{"compound": "Cd2Na14O9", "space_group": "P-3", "system": "F_O defect, site 1a: 0 0 0", "method": "r2SCAN with HSE06 band edges", "remark": "further charges may be stable", "(+/0) level relative to the valence band maximum [eV]": 2.79, "donor ionization energy (+/0) [eV]": 0.09}
{"compound": "Ni2ScGe2", "space_group": "P4/nmm", "method": "DFT (r2SCAN)", "per-atom electron population of the occupied Sc(3d) states": 1.8, "normalized first moment of the occupied Sc 3d projected density of states about E_F [eV]": -2.14, "per-atom electron population of the occupied Ni(3d) states": 8.9, "normalized first moment of the occupied Ni 3d projected density of states about E_F [eV]": -2.32, "per-atom electron population of the occupied Ge(4s) states": 1.4, "normalized first moment of the occupied Ge 4s projected density of states about E_F [eV]": -9.45}
{"compound": "PtAgF6", "space_group": "P-1", "method": "DFT (r2SCAN)", "abs(m_spin) on Ag (SOC) [μ_B]": 0.47, "total spin magnetic moment with spin-orbit coupling [μB per formula unit]": 0.95}
{"compound": "magnesium hydroxyfluoride (Mg(OH)F)", "space_group": "Pnma", "method": "DFT (r2SCAN)", "effective mass of electrons [m₀]": 0.49}
{"compound": "Cu2BeBr4", "space_group": "I-42m", "system": "(1 0 0) surface, d_slab = 11.2 Å", "method": "DFT (PBEsol)", "VBM depth below vacuum [eV]": 5.69}
{"compound": "CrLi3H2O2", "space_group": "Cmmm", "method": "DFT (r2SCAN)", "shortest Cr–H distance [Å]": 1.78, "shortest Li–O distance [Å]": 1.95}
{"compound": "Fe2PtO6", "space_group": "Pnnm", "method": "r2SCAN+U", "DOS at the Fermi level [per eV per atom]": 0.32}
{"compound": "Mg3Eu2H10", "space_group": "C2/m", "method": "DFT (r2SCAN)", "electron effective mass for density of states calculations [m₀]": 0.44, "N_C (300 K) [cm^-3]": 7.4e+18, "splitting between the lowest CB and the next like-spin CB [eV]": 0.63, "energy offset to the CBM of the other spin channel [eV]": 0.45, "m_h* [m₀]": 7.7, "valence-band density-of-states effective mass [m₀]": 4.2}
{"compound": "Pd20Sr3Ge6", "space_group": "Fm-3m", "method": "DFT (r2SCAN)", "ε″ (interband, 0.5 eV)": 30, "ε″ (interband, 0.75 eV)": 36, "ε″ (interband, 1 eV)": 34, "ε″ (interband, 1.25 eV)": 32, "ε″ (interband, 1.5 eV)": 23, "ε″ (interband, 2 eV)": 14}
{"compound": "Ga2RhMg3Y3", "space_group": "P-62m", "method": "DFT (r2SCAN)", "C11 [GPa]": 113, "C12 [GPa]": 39.3, "C13 [GPa]": 55.7, "C33 [GPa]": 98.2, "C44 [GPa]": 54.3}
{"compound": "C8H9NOS", "space_group": "P-1", "method": "r2SCAN+rVV10 shifted to the HSE06 gap", "refractive index at 589 nm for light polarized at 38° to b": 1.63, "index of refraction at 589 nm along a principal axis tilted 11° from a": 1.85, "refractive index at 18° from [001] at a wavelength of 589 nm": 2.07}
{"compound": "RhYB4", "space_group": "Pbam", "method": "DFT (r2SCAN)", "modulus of elasticity in shear [GPa]": 157, "E [GPa]": 380, "Poisson's ratio": 0.21, "density ρ [g/cc]": 6.38, "bulk modulus [GPa]": 220, "A^U": 0.24}
{"compound": "V2SiO5", "space_group": "Fddd", "system": "Si/V site exchange, charge: 0", "method": "r2SCAN+U", "close anti-site pair energy [eV]": 2.72}
{"compound": "IrTa2", "space_group": "I4/mmm", "method": "DFT (LDA)", "electronic density of states near the Fermi level (within about 0.2 eV) [states/eV per atom]": 0.965, "Fermi-surface average of v_F [10⁵ m/s]": 3.659}
{"compound": "Pt6BaB4", "space_group": "P-3m1", "method": "DFT (r2SCAN)", "per-atom electron population of the occupied Ba(5p) states": 6.0, "normalized first moment of the occupied Ba 5p projected density of states about E_F [eV]": -13.05, "per-atom electron population of the occupied Pt(5d) states": 8.9, "normalized first moment of the occupied Pt 5d projected density of states about E_F [eV]": -3.39, "per-atom electron population of the occupied B(2p) states": 2.6, "normalized first moment of the occupied B 2p projected density of states about E_F [eV]": -4.72}
{"compound": "Hf4AuInN2", "space_group": "P-6m2", "method": "DFT (r2SCAN)", "ε″ (interband, 0.5 eV)": 31, "ε″ (interband, 0.75 eV)": 26, "ε″ (interband, 1 eV)": 31, "ε″ (interband, 1.25 eV)": 35, "ε″ (interband, 1.5 eV)": 31, "ε″ (interband, 2 eV)": 21}
{"compound": "Pt5Ta4Mg", "space_group": "P4/mmm", "method": "DFT (r2SCAN)", "avg. Bader vol. (Mg) [Å³]": 5.2, "avg. Bader vol. (Ta) [Å³]": 13.4, "avg. Bader vol. (Pt) [Å³]": 20.2}
{"compound": "In4Mo", "space_group": "Im-3m", "method": "MACE-MPA-0 (machine-learned potential)", "Hill shear modulus [GPa]": 39.37, "Hill Young's modulus E_H [GPa]": 100.1, "elastic constant C11 [GPa]": 110.5, "elastic constant C12 [GPa]": 54.16, "elastic constant C44 [GPa]": 49.25, "Poisson's ratio (Hill)": 0.271}
{"compound": "ThAu2Hg", "space_group": "Fm-3m", "method": "DFT (r2SCAN)", "shortest Au–Hg distance [Å]": 3.08, "shortest Th–Au distance [Å]": 3.08}
{"compound": "calcium tetraboride (CaB4)", "space_group": "P4/mbm", "method": "DFT (r2SCAN)", "root-mean-square band velocity at E_F [10⁵ m/s]": 4.73, "ħω_p,a [eV]": 2.54, "ħω_p,b [eV]": 2.54, "plasma energy along the c direction [eV]": 3.12}
{"compound": "CaSc2Se4", "space_group": "P2/m", "system": "at 300 K", "method": "r2SCAN+rVV10", "third-order anharmonic force in classically sampled thermal configurations as a percent of the harmonic force": 18, "four-phonon percentage of the total scattering rate of heat-carrying phonons": 5, "off-diagonal contribution to lattice thermal conductivity in percent": 3}
{"compound": "NpSn3", "space_group": "P4/mmm", "system": "Ca substituting for Np, 1 in 8", "method": "rVV10", "electronic density of states near the Fermi level (within about 0.4 eV) [states/eV per atom]": 1.308, "spin polarization near the Fermi level [%]": 8.42, "net spin magnetisation per cell [μ_B]": 3.847, "largest local spin magnetic moment μ_spin [μ_B]": 3.859}
{"compound": "powellite (calcium molybdate)", "system": "shear strain of +4.5% between the [110] and [001] directions", "method": "DFT (PBEsol)", "effective mass of electrons [m₀]": 2.70}
{"compound": "BaSr2Fe4Ru2Ge6", "space_group": "I4/mmm", "system": "(001) surface", "method": "DFT (r2SCAN)", "surface energy γ [J/m^2]": 0.72}